| Compound | Space group | Method | Remark | Result |
|---|---|---|---|---|
| tetragonal CsTb3Ni2Cu6Si6As2 | P-4m2, tetragonal | r2SCAN meta-GGA | - | energy relative to competing phases 67 meV per atom; density of states at the Fermi level 0.32 per eV per atom |
| monoclinic CuMgMo2N3 | Pm, monoclinic | r2SCAN meta-GGA | - | energy relative to competing phases 52 meV per atom |
| cubic Sr16Ti15TeO48 | Fm-3m, cubic | HSE06 hybrid DFT | - | energy relative to competing phases 34 meV per atom |
| orthorhombic CuPd3O4 | Pmna, orthorhombic | r2SCAN+U | - | energy relative to competing phases 2 meV per atom |
| CaNdCo2 | R3m | r2SCAN meta-GGA | - | energy relative to competing phases 36 meV per atom |
| tetragonal AlV2O4 | I41/amd, tetragonal | r2SCAN+U | - | energy relative to competing phases -47 meV per atom |
| tetragonal BaPbBr2F2 | P4mm, tetragonal | HSE06 hybrid DFT | with spin-orbit coupling | energy relative to competing phases 41 meV per atom |
| monoclinic Ag2HgSnTeS3 | Cm, monoclinic | r2SCAN meta-GGA | with spin-orbit coupling | energy relative to competing phases 31 meV per atom |
| tetragonal Y4InN5 | I4/m, tetragonal | r2SCAN meta-GGA | - | energy relative to competing phases 48 meV per atom |